Computed values

[DFT-r2SCAN] monoclinic Ca₂SnRuO₆ (calcium tin ruthenium oxide) (space group P2₁/c, monoclinic): principal EFG component Vzz at the Ru site = 16.7 ×10²¹ V/m², EFG asymmetry parameter η at the Ru site = 0.05, magnitude of CQ(Ru) = 186 MHz, highest nuclear quadrupole resonance frequency of ruthenium = 55.8 MHz